When rhombohedral Y$_{14}$N$_{9}$S$_{5}$ (R$\bar{3}$m) is calculated with r²SCAN, the magnetic moment is 0.00 μB/formula unit. When orthorhombic TaICl$_{3}$ (Immm) is calculated with r2SCAN+rVV10, the net magnetic moment per formula unit is 0.00 μB. When hexagonal arsenic(V) fluoride (AsF$_{5}$) (P6$_{3}$/mmc) is calculated with optB86b-vdW, the magnetic moment is 0.00 μB/formula unit. When hexagonal NaPbF$_{3}$ (P6$_{3}$) is calculated with HSE06+D3, the magnetic moment is 0.00 μB/formula unit.